DFT results

Task: estimate the r2SCAN shifted to the HSE06 gap+SOC result for NaBiCd$_2$Cl$_8$ (P2/m, No. 10).
Answer: onset of direct absorption at 1 per μm 3.48 eV, calculated onset above band gap 0.16 eV, onset of direct absorption at 10 per μm 3.50 eV, direct absorption at 589 nm 0.00 per μm and efficiency of an ideal solar cell 0.5 μm thick by direct absorption 1.3 %

Task: estimate the PET-OMat-S (machine-learned potential) result for ZrTa$_2$C (Cmmm, No. 65).
Answer: bulk modulus 188 GPa

Task: estimate the HSE06+SOC result for electrons in CdC$_5$ONH$_5$Cl$_2$ (C2/c, No. 15).
Answer: highest power factor over relaxation time (300 K) 8.2 ×10¹⁰ W/(m K² s), highest power factor over relaxation time (600 K) 11 ×10¹⁰ W/(m K² s) and highest power factor over relaxation time (900 K) 11 ×10¹⁰ W/(m K² s)

Q: What does r2SCAN give for Cd and Mg on each other's sites in Mg30CdZnO32 (P4/mmm) (charge: 0)?
A: The energy to exchange two nearby atoms is -0.11 eV.

Task: estimate the HSE12 result for beta-tetrathiafulvalene (C$_6$H$_4$S$_4$) (at 0.5 gigapascals).
Answer: calculated band gap 2.89 eV

Q: What does r2SCAN give for BaPd$_5$Sb$_2$ (Immm, No. 71)?
A: The states at the Fermi level per eV per atom of its element (Ba 5d) is 0.36, the states at the Fermi level per eV per atom of its element (Pd 4d) is 0.34, the states at the Fermi level per eV per atom of its element (Sb 5s) is 0.040 and the states at the Fermi level per eV per atom of its element (Sb 5p) is 0.59.

Task: estimate the r2SCAN+rVV10 result for K2YGaCl6 (R3).
Answer: electron density of states mass 3.2 m_e, effective density of conduction states at 300 K 1.5e+20 per cm³, distance to the next conduction band 0.20 eV, hole mass 1.6 m_e, hole density of states mass 1.8 m_e and effective density of valence states at 300 K 6.2e+19 per cm³

Q: What does r2SCAN with HSE06 band edges give for a Co atom occupying a Mg lattice site (Co$_{\mathrm{Mg}}$) in Mg$_5$CdO$_6$ (C2/m, No. 12) (Wyckoff site 2a, x = 0, y = 0, z = 0)?
A: The transition level above valence band (+2/+1) is 0.65 eV, the transition level below conduction band (+2/+1) is 3.90 eV, the transition level above valence band (+1/0) is 1.85 eV, the transition level below conduction band (+1/0) is 2.70 eV and the transition level above valence band (0/-1) is 4.22 eV.

Q: What does HSE06 give for In$_2$Ga$_4$NP$_4$As (P1, No. 1) (biaxial ε$_∥$ = -1%, (100) plane) (remark: without LO-TO splitting)?
A: The highest zone-center phonon frequency is 561 cm-1.

Q: What does r2SCAN+U give for LiCoAlF$_6$ (P4$_2$nm, No. 102)?
A: The mean spins with what they induce (Co) is 3 μB.

Q: What does r2SCAN+rVV10 give for Sr9Sb3N2 (P-3m1) (remark: metallic, and in good metals electrons carry most of the heat)?
A: The bulk over shear modulus is 1.41, the longitudinal sound speed is 4.10 km/s, the transverse sound speed is 2.47 km/s, the mean sound speed is 2.74 km/s, the Debye temperature is 261 K and the minimum lattice thermal conductivity is 0.52 W/(m K).

Q: What does r2SCAN with HSE06 band edges give for a B monovacancy (V$_{\mathrm{B}}$) in Ba(BF$_4$)$_2$ (C2/m, No. 12)?
A: The transition level above valence band (-2/-3) is 5.86 eV and the transition level below conduction band (-2/-3) is 4.77 eV.

Q: What does r2SCAN give for Pd$_3$BiTe (P2/m, No. 10)?
A: The states at the Fermi level per eV per atom of its element (Pd 4d) is 0.40, the states at the Fermi level per eV per atom of its element (Bi 6s) is 0.043, the states at the Fermi level per eV per atom of its element (Bi 6p) is 0.68, the states at the Fermi level per eV per atom of its element (Te 5s) is 0.038 and the states at the Fermi level per eV per atom of its element (Te 5p) is 0.73.

Task: estimate the PBEsol result for Mo$_2$GeSi$_3$ (P4mm, No. 99).
Answer: lowest optical phonon at the zone centre (negative if imaginary) 164.9 cm⁻¹, resistivity from phonons at 300 K (in the basal plane) 20.01 μΩ cm, resistivity from phonons at 300 K (along c) 14.14 μΩ cm, electron-phonon coupling constant λ 0.098 and electrons' mean free path at 300 K 31.55 nm

Q: What does HSEsol give for LiHfPtAl (F-43m)?
A: The calculated band gap is 1.88 eV.

Task: estimate the r2SCAN+rVV10 result for CsGdTe$_4$ (P4/nbm, No. 125).
Answer: mean spins with what they induce (Gd) 7 μB

Task: estimate the r2SCAN result for V$_4$Cr$_3$Ru$_2$ (P$\bar{3}$m1, No. 164).
Answer: net magnetic moment 0.00 μB/atom

Q: What does r2SCAN with HSE06 band edges give for N on O's site in ZnInGaO4 (Cmcm) (site 8g at 0.24 0.51 0.25)?
A: The transition level above valence band (0/-1) is 1.37 eV and the transition level below conduction band (0/-1) is 1.37 eV.

Q: What does r2SCAN give for the (001) surface of Ca3Al2TiO8 (P21) (ending in 2 O over Ti and, on the other side, ending in Ca2O2 over 2 O)?
A: The mean surface energy is 1.37 J/m², the filled surface states above valence top is 0.68 eV and the mean tensile surface stress averaged over directions is 1.7 N/m.

Task: estimate the BEEF-vdW result for CaZnGa$_2$Al (I$\bar{4}$m2, No. 119).
Answer: elastic constant C33 133.0 GPa, elastic constant C44 43.50 GPa, Poisson's ratio (Hill average) 0.199, longitudinal speed of sound in a polycrystal 4.950 km/s, transverse speed of sound in a polycrystal 3.036 km/s and elastic Debye temperature 367.5 K

Q: What does r2SCAN+U give for a neutral O monovacancy (V$_{\mathrm{O}}$) in Zn$_4$Ni$_5$Te$_3$O$_{18}$ (C2/c, No. 15)?
A: The change of the net moment by a vacancy is 0.00 μB.

Q: What does r2SCAN+U give for the CuMnVO$_4$(111) surface (Cmcm, No. 63) (top layer a half-occupied layer of Mn, then O)?
A: The outer atoms move out from slab middle (Mn) is -0.73 Å.

Q: What does r2SCAN give for Cu$_5$ZnAl$_2$ (I4$_1$/amd, No. 141)?
A: The colour CIELAB (L*) is 69, the colour CIELAB (a*) is 10, the colour CIELAB (b*) is -14 and the colour CIELAB (C*) is 17.

Q: What does r2SCAN+SOC give for electrons in Zr3GeO8 (I-42m)?
A: The Seebeck coefficient at 900 K (doping 1e+18 per cm³) is -823 μV/K, the Seebeck coefficient at 900 K (doping 1e+19 per cm³) is -624 μV/K, the Seebeck coefficient at 900 K (doping 1e+20 per cm³) is -427 μV/K and the Seebeck coefficient at 900 K (doping 1e+21 per cm³) is -234 μV/K.

Q: What does SevenNet-0 (machine-learned potential) give for BaMn2Bi2 (I4/mmm) (at 0.5 GPa) (remark: doubtful: it relaxed to a cell whose proportions differ from the given one's by over 8%)?
A: The lowest optical phonon at the zone centre (negative if imaginary) is 43.11 cm⁻¹.

Q: What does r2SCAN give for CsRb2KS2 (P-4m2) (+1.2% uniaxial strain along [100]) (remark: without LO-TO splitting)?
A: The highest zone-center phonon frequency is 179 cm-1.

Task: estimate the r2SCAN result for La$_{10}$MgTi$_7$O$_{30}$ (P3, No. 143).
Answer: energy above hull 16 meV/atom, cohesive energy 6.93 eV/atom and density 6.23 g/cm³

Task: estimate the r2SCAN result for MgZr2Au2 (P4/mbm).
Answer: wavelength (dip in reflectance) 520 nm and reflectance (dip in reflectance) 51 %

Q: What does r2SCAN give for Sc$_3$AgO (Cmcm, No. 63)?
A: The resistivity times mean free path along worst axis is 49.9 ×10⁻¹⁶ Ω m² and the spin polarisation of current is -12 %.

Q: What does r2SCAN+rVV10 with HSE06 band edges give for a Cl monovacancy (V$_{\mathrm{Cl}}$) in AlICl$_6$ (P2$_1$, No. 4) (Wyckoff site 2a, x = 0.2, y = 0.04, z = 0.32)?
A: The unpaired electrons (charge +1) is 0.00, the unpaired electrons (charge 0) is 1 and the unpaired electrons (charge -1) is 0.00.

Q: What does r2SCAN give for LaIrSbO (P4/nmm, No. 129)?
A: The interband ε2 (0.5 eV) is 0.31, the interband ε2 (0.75 eV) is 3.2, the interband ε2 (1 eV) is 6.4, the interband ε2 (1.25 eV) is 8.5, the interband ε2 (1.5 eV) is 6.9 and the interband ε2 (2 eV) is 12.

Q: What does r2SCAN+rVV10 give for BiZnCl$_5$ (C2/c, No. 15)?
A: The nearest neighbours (Zn–Cl) is 2.26 Å and the nearest neighbours (Bi–Cl) is 2.70 Å.